Calculated properties

Within SCAN+rVV10, KLuO2 (R-3m) is found to have a cell volume (hexagonal axes, Z = 3) of 179.7 Å³.
Within DFT-r2SCAN, B2PAs (No. 115) is found to have a volume of the conventional unit cell of 50.53 Å³, a number of atoms in the cell of 4 and a volume per atom of 12.63 Å³.
GeFBr (C2/m) was studied in r²SCAN+rVV10, where its volume of the unit cell (Z = 4) equals 284.8 Å³.
AlGa2As2Sb (No. 156) was studied in DFT (LDA), where its volume of the unit cell (6 atoms) equals 144.8 Å³.
Within r²SCAN+rVV10, MoSnO4F2 (No. 11) is found to have a volume of the conventional unit cell of 198.4 Å³ and a number of atoms in the cell of 16.
Ga2Ba5Ge7 (No. 12) was studied in DFT-r2SCAN, where its unit-cell volume equals 1618 Å³ and its number of atoms in the cell equals 56.
Within DFT-r2SCAN, Pd3LaSi (No. 99) is found to have a cell volume V of 94.16 Å³, a number of atoms in the cell of 5 and a volume per atom of 18.83 Å³.
Within MACE-MPA-0 (machine-learned potential), MnFeOS (Pm) is found to have a volume of the conventional unit cell (4 atoms) of 66.39 Å³ and a volume per atom of 16.60 Å³.